[hybrid DFT (HSE06)] monoclinic HfO₂, Ca-Cu pair (Ca_Hf–Cuᵢ): metastable transition level above valence band (-1/-2) = 5.31 eV, metastable transition level below conduction band (-1/-2) = 0.38 eV, metastable transition level above valence band (-2/-3) = 5.06 eV, metastable transition level below conduction band (-2/-3) = 0.62 eV
[hybrid DFT (HSE06)] InGaZnO₄ in P2/m, monoclinic, Zn-vacancy pair (Zn_Ga–v_Ga), chemically ordered alloy: metastable transition level above valence band (-2/-3) = 1.72 eV, metastable transition level below conduction band (-2/-3) = 1.26 eV
[hybrid DFT (HSE06)] CaF₂ in Fm3̄m, cubic, vacancy-H pair (v_Ca–Hᵢ): metastable transition level above valence band (-1/-2) = 8.30 eV, metastable transition level below conduction band (-1/-2) = 1.15 eV
[DFT (r2SCAN)] bixbyite In₂O₃, N-H pair (N_O–Hᵢ) (remark: N_O–H_i(+6) is lower with its parts further apart; N_O–H_i(+6) may not be converged; the host may rearrange around N_O–H_i(+6)): metastable transition level above valence band (+6/+5) = -0.44 eV
[DFT (r2SCAN)] cubic BAs in F4̄3m, cubic, Si-H pair (Si_As–Hᵢ): metastable transition level above valence band (-1/-2) = 1.38 eV
[hybrid DFT (HSE06)] diamond cubic Si in Fd3̄m, cubic, N-O pair (Nᵢ–Oᵢ): metastable transition level above valence band (+1/0) = 1.10 eV, metastable transition level below conduction band (+1/0) = 0.05 eV, metastable transition level above valence band (0/-1) = 1.02 eV, metastable transition level below conduction band (0/-1) = 0.12 eV
[hybrid DFT (HSE06)] sphalerite-type CdTe, cadmium–tellurium divacancy (v_Cd–v_Te): metastable transition level above valence band (+2/+1) = 0.22 eV, metastable transition level below conduction band (+2/+1) = 1.30 eV
[hybrid DFT (HSE06)] w-AlN, Al-site Ge: metastable transition level above valence band (+1/0) = 5.24 eV, metastable transition level below conduction band (+1/0) = 0.36 eV, metastable transition level above valence band (0/-1) = 4.30 eV, metastable transition level below conduction band (0/-1) = 1.30 eV
[DFT (r2SCAN)] zinc-blende ZnSe in F-43m, Al on Zn's site next to a vacancy of Se: metastable transition level above valence band (+3/+2) = 0.44 eV, metastable transition level above valence band (+2/+1) = 0.37 eV
[DFT (r2SCAN)] Cu₂O in Pn3̄m, cubic, H-H pair (Hᵢ–Hᵢ) (remark: the host may rearrange around H_i–H_i(-2)): metastable transition level above valence band (-1/-2) = 1.07 eV
[DFT (r2SCAN)] monoclinic ZrO₂ in P2₁/c, monoclinic, Sc-F pair (Sc_Zr–Fᵢ) (remark: Sc_Zr–F_i can rearrange into a lower defect): metastable transition level above valence band (-1/-2) = 0.87 eV
[DFT (r2SCAN)] 4H-SiC, N-O pair (Nᵢ–Oᵢ) (remark: N_i–O_i can rearrange into a lower defect; the host may rearrange around N_i–O_i(+1)): metastable transition level above valence band (+1/0) = 1.34 eV
[DFT (r2SCAN)] zinc-blende GaP in F-43m, Cd on Ga's site next to interstitial H: metastable transition level above valence band (-1/-2) = 1.31 eV
[hybrid DFT (HSE06)] zinc-blende ZnTe, N-P pair (N_Te–P_Te) (remark: a lower state of N_Te–P_Te(+1) may be missing): metastable transition level above valence band (+1/0) = 0.26 eV, metastable transition level below conduction band (+1/0) = 1.98 eV